DFT results

We ran PET-OMat-S (machine-learned potential) on orthorhombic PtRhRuMo (Pmmm) and found that its conventional cell volume is 58.41 Å³ and its number of atoms in the cell is 4.
When tetragonal Cs$_2$SCl$_4$Br$_2$ (I4/mmm) is calculated with PET-MAD-S 1.6 (machine-learned potential), the unit cell volume is 572.3 Å³ and the number of atoms in the cell is 18.
When orthorhombic Sn$_3$Fe$_6$Pr$_2$ (Amm2) is calculated with DFT (PBE), the volume of the unit cell (Z = 2) is 431.4 Å³ and the volume per atom is 19.61 Å³.
We ran r²SCAN+U on tetragonal InMnNaF$_6$ (P4$_2$nm) and found that its conventional cell volume (18 atoms) is 248.6 Å³.
When tetragonal SnTaSr$_2$O$_6$ (P4/mmm) is calculated with MACE-MPA-0 (machine-learned potential), the volume of the unit cell is 138.8 Å³ and the number of formula units Z is 1.
We ran DFT (r2SCAN) on cubic Bi$_4$Pd$_8$La$_3$ (Fm$\bar{3}$m) and found that its volume of the unit cell (120 atoms) is 2617 Å³.
We ran r²SCAN+rVV10 on HfRh3B (Pm-3m) and found that its volume of the conventional unit cell (Z = 1) is 68.15 Å³.
When scheelite-type lanthanum arsenate is calculated with DFT (r2SCAN), the unit cell volume is 320.0 Å³ and the number of formula units Z is 4.